TiSnO4 (I41md), O self-interstitial (O_i) by r2SCAN with HSE06 band edges (remark: further charges may be stable) => zero-phonon energy for hole capture at a centre of charge -2 2.06 eV, mean phonon energy of the q → q + 1 hole-capture transition with q = -2 46 meV, S (Huang–Rhys, lower bound) for h⁺ capture at q = -2 27.7, ΔEb (classical, nonradiative hole capture, q = -2) 0.12 eV, PL peak position for radiative hole capture by the -2 charge state 0.79 eV
LiPrO2 (P21/c), Li on Pr's site by r2SCAN with HSE06 band edges (remark: further charges may be stable) => ZPL energy for electron capture by the -1 charge state 3.78 eV, relaxation energy for electron capture in charge state -1 1.18 eV, average phonon energy ⟨ħω⟩ for electron trapping at a defect of charge -1 46 meV, lower limit on the Huang–Rhys factor for electron capture by a center of charge -1 25.4, classical barrier for electron capture by multiphonon emission at a center of charge -1 1.44 eV, photoluminescence peak energy for radiative recombination of a conduction-band electron with the defect in charge state -1 2.60 eV